Calculated properties

1. AlB3SbAs3 [Pm]: rMS-RPBEl computed lowest direct band-gap energy E_dir 0.718 eV
2. Sr2Nb2O7 [Cmc21], -3% biaxial strain in the (001) plane: HSE computed lowest direct band-gap energy E_dir 4.807 eV [lab value: unstrained Sr2Nb2O7 (layered perovskite, Cmc21): band gap 3.9 eV]